First-principles data

compound, symmetry, theory, remark, result
ordered Zn0.25Cd0.75O, "Pm-3m, no. 221", GGA-PBEsol, doubtful, "near-Fermi-level density of states (DOS, window half-width ≈ 0.4 eV) 0.048 states/eV per atom"
Cs4Al3Cl13, R3, HSE, -, calculated smallest direct gap 6.12 eV